Simulation summary

At the r2SCAN, intrinsic part, bands filled at 300 K level, CaAuGa (space group Pnma) shows a collinear spin Hall conductivity from r2SCAN with spins parallel to the spin current of 237 ħ/e S/cm and a spin-Hall conductivity (SHC) at the r²SCAN level of 265 ħ/e S/cm.